DFT results

Q: What does r2SCAN meta-GGA give for CoNi₁₂Ge₃ (space group P4/mmm, no. 123)?
A: The Co-site Vzz is -5.40 ×10²¹ V/m², the EFG asymmetry parameter η at the Co site is 0.00, the modulus of the cobalt nuclear quadrupole coupling e²Qq/h is 54.8 MHz and the highest pure quadrupole resonance frequency of cobalt is 11.8 MHz.